formula & space group & functional & result \\
\hline
Cr3NiNa4Se8 & #166 & r2SCAN & ρλ along the worst axis 504 ×10⁻¹⁶ Ω m²; spin polarization P of the electric current -99 % \\
Ba3Rh8B6 & Fmmm & r2SCAN & average imaginary part of the interband relative permittivity (800–2500 nm) 25 \\